First-principles data

As2 La1 Pt2 [I4/mmm, #139]
functional: r²SCAN
distance between the nearest platinum and arsenic atoms: 2.52 angstrom
distance between the nearest lanthanum and arsenic atoms: 3.32 angstrom

Fe5 O24 P6 Sb1 [P1, #1]
functional: r²SCAN+U
distance between the nearest phosphorus and oxygen atoms: 1.50 angstrom
distance between the nearest iron and oxygen atoms: 1.92 angstrom
distance between the nearest antimony and oxygen atoms: 1.93 angstrom